Calculated properties

| Formula | Space group | Case | measured | Theory | Remark | Result |
|---|---|---|---|---|---|---|
| Mg3Ni2In4 | C2/m | - | - | r2SCAN | - | energy above the convex hull 77 meV atom⁻¹; cohesion energy 2.78 eV per atom; density of states at the Fermi level 0.40 per eV per atom; bare electronic specific heat coefficient γ 8.37 mJ/(mol K²); mass per unit volume 5.99 g/cm³ |
| ErIrGe2 | #71 | - | - | r2SCAN | 4f levels left out | energy above the convex hull 0.0 meV atom⁻¹; density of states at the Fermi level 0.29 per eV per atom; bare electronic specific heat coefficient γ 2.68 mJ/(mol K²); mass per unit volume 11.26 g/cm³; formation energy with SOC -0.859 eV per atom |
| copper germanium sulphide (Cu2GeS3) | #44 | - | Cu2GeS3 (high-temperature, F-43m): heat capacity 151 J/(mol K) (300 K) | r2SCAN | - | constant-pressure heat capacity at 300 K 138.0 J/(mol K); mass-specific heat capacity at 300 K 0.467 J/g·K; electronic contribution to the heat capacity 0.6 J/(mol K) |
| Rh3ReAs4 | Pm | - | - | PBEsol+DMFT | - | γel 9.656 mJ/(mol K²) |
| Pd3Ga2S2 | R-3m | - | - | r2SCAN | - | energy above the convex hull 251 meV atom⁻¹; cohesion energy 3.82 eV per atom; density of states at the Fermi level 0.32 per eV per atom; bare electronic specific heat coefficient γ 5.32 mJ/(mol K²); mass per unit volume 7.27 g/cm³ |
| CuZn4Ga | I4/mcm | - | - | r2SCAN | - | energy above the convex hull 60 meV atom⁻¹; cohesion energy 2.10 eV per atom; density of states at the Fermi level 0.27 per eV per atom; bare electronic specific heat coefficient γ 3.78 mJ/(mol K²); mass per unit volume 7.29 g/cm³ |
| ScTi3S6 | #2 | - | - | r2SCAN | - | energy above the convex hull 29 meV atom⁻¹; cohesion energy 5.33 eV per atom; density of states at the Fermi level 0.19 per eV per atom; bare electronic specific heat coefficient γ 4.4 mJ/(mol K²); mass per unit volume 3.29 g/cm³ |
| Fe5Al3 | #65 | - | - | r2SCAN | - | energy above the convex hull 82 meV atom⁻¹; cohesion energy 4.41 eV per atom; density of states at the Fermi level 0.66 per eV per atom; bare electronic specific heat coefficient γ 12.56 mJ/(mol K²); mass per unit volume 5.96 g/cm³ |
| V2Zn3HgGa2 | #69 | - | - | PBEsol+DMFT | - | γel 12.280 mJ/(mol K²) |
| 2H-vanadium(IV) selenide (VSe2) | - | free-standing 2D crystal, 3-layer stack | - | PBEsol+DMFT | - | γel 16.548 mJ/(mol K²) |
| Hf4ZnC2 | Cmcm | - | - | r2SCAN | - | energy above the convex hull 32 meV atom⁻¹; cohesion energy 6.74 eV per atom; density of states at the Fermi level 0.38 per eV per atom; bare electronic specific heat coefficient γ 6.23 mJ/(mol K²); mass per unit volume 12.17 g/cm³; formation energy with SOC -0.721 eV per atom |
| MnNi3S4 | P-43m | - | - | PBEsol+DMFT | - | γel 9.664 mJ/(mol K²) |
| Cu3Sn with Pd on 6 of 30 Cu sites | - | - | - | r2SCAN | - | excess volume relative to the pure elements -9.72 %; energy of formation ΔEf -0.127 eV/atom; energy relative to the lowest-energy decomposition products 0.056 eV/atom |
| SrCuP | #194 | - | - | r2SCAN | - | Cv(50 K) 21.3 J/(mol K); Cv(100 K) 47.4 J/(mol K); Cv(200 K) 65.4 J/(mol K); Cv(298 K) 70.2 J/(mol K); Cv(600 K) 73.5 J/(mol K); Cv(1000 K) 74.4 J/(mol K) |
| CuMgRhF6 | #102 | - | - | r2SCAN | - | Cv(50 K) 34.2 J/(mol K); Cv(100 K) 90.9 J/(mol K); Cv(200 K) 162.0 J/(mol K); Cv(298 K) 190.8 J/(mol K); Cv(600 K) 215.1 J/(mol K); Cv(1000 K) 221.4 J/(mol K) |
| La2PdZn3Al4 | P-4m2 | - | - | r2SCAN | - | energy above the convex hull 36 meV atom⁻¹; cohesion energy 3.65 eV per atom; density of states at the Fermi level 0.41 per eV per atom; bare electronic specific heat coefficient γ 9.6 mJ/(mol K²); mass per unit volume 5.75 g/cm³ |
| VCrIr6 | #123 | - | - | PBEsol+DMFT | - | γel 39.520 mJ/(mol K²) |
| Zr3Ti2VNi2 | #5 | - | - | PBEsol+DMFT | - | γel 35.808 mJ/(mol K²) |
| La3MgBi5 | #193 | - | - | r2SCAN+rVV10 | - | Cv(50 K) 138.6 J/(mol K); Cv(100 K) 193.5 J/(mol K); Cv(200 K) 216.0 J/(mol K); Cv(298 K) 220.5 J/(mol K); Cv(600 K) 223.2 J/(mol K); Cv(1000 K) 224.1 J/(mol K) |
| HfZr2Ni4Bi2Sb2 | #121 | - | - | r2SCAN | - | 50 K vibrational entropy 36 J/(mol K); 100 K vibrational entropy 125 J/(mol K); 200 K vibrational entropy 275 J/(mol K); 298 K vibrational entropy 375 J/(mol K); 600 K vibrational entropy 561 J/(mol K); 1000 K vibrational entropy 701 J/(mol K) |
| Ag6SbF12 | R-3 | - | - | r2SCAN | - | 50 K vibrational entropy 131 J/(mol K); 100 K vibrational entropy 289 J/(mol K); 200 K vibrational entropy 524 J/(mol K); 298 K vibrational entropy 688 J/(mol K); 600 K vibrational entropy 999 J/(mol K); 1000 K vibrational entropy 1237 J/(mol K) |
| CoPt3 | #166 | - | - | r2SCAN | - | energy above the convex hull 54 meV atom⁻¹; cohesion energy 5.52 eV per atom; density of states at the Fermi level 0.92 per eV per atom; bare electronic specific heat coefficient γ 8.64 mJ/(mol K²); mass per unit volume 18.53 g/cm³; formation energy with SOC -0.069 eV per atom |
| ZrRuFeSn | #129 | - | - | PBEsol+DMFT | - | γel 2.020 mJ/(mol K²) |
| Y2Al | #62 | - | density 4.344 g/cm³ (X-ray density) | r2SCAN | - | energy above the convex hull 0.0 meV atom⁻¹; cohesion energy 4.28 eV per atom; density of states at the Fermi level 0.78 per eV per atom; bare electronic specific heat coefficient γ 5.55 mJ/(mol K²); mass per unit volume 4.24 g/cm³ |